Computed values

r2SCAN predicts that barium palladium germanide (BaPdGe3) (space group I4mm, no. 107) has a volume-specific absorption cross-section σ_abs/V of a small sphere in H₂O (400–700 nm) of 15 μm²/μm³ and a volume-specific absorption cross-section σ_abs/V of a small sphere in H₂O (700–1350 nm) of 6.4 μm²/μm³. r2SCAN predicts that rhodium tin antimonide (Rh4SnSb) (space group Cmcm, no. 63) has a volume-specific absorption cross-section σ_abs/V of a small sphere in H₂O (400–700 nm) of 15 μm²/μm³ and a volume-specific absorption cross-section σ_abs/V of a small sphere in H₂O (700–1350 nm) of 3.6 μm²/μm³. r2SCAN gives MgHf4In5 intermetallic (space group P4/mmm, no. 123) a volume-specific absorption cross-section σ_abs/V of a small sphere in H₂O (400–700 nm) of 12 μm²/μm³ and a volume-specific absorption cross-section σ_abs/V of a small sphere in H₂O (700–1350 nm) of 5.8 μm²/μm³. r2SCAN gives TaPd8Al2 intermetallic (space group C2/m, no. 12) a volume-specific absorption cross-section σ_abs/V of a small sphere in H₂O (400–700 nm) of 12 μm²/μm³ and a volume-specific absorption cross-section σ_abs/V of a small sphere in H₂O (700–1350 nm) of 5.0 μm²/μm³. r2SCAN gives LaCoZn2Ga intermetallic (space group P4/mmm, no. 123) a volume-specific absorption cross-section σ_abs/V of a small sphere in H₂O (400–700 nm) of 13 μm²/μm³ and a volume-specific absorption cross-section σ_abs/V of a small sphere in H₂O (700–1350 nm) of 4.1 μm²/μm³. r2SCAN predicts that yttrium nickel aluminum silicide (Y3NiAl3Si2) (space group P-62m, no. 189) has a volume-specific absorption cross-section σ_abs/V of a small sphere in H₂O (400–700 nm) of 11 μm²/μm³ and a volume-specific absorption cross-section σ_abs/V of a small sphere in H₂O (700–1350 nm) of 4.3 μm²/μm³.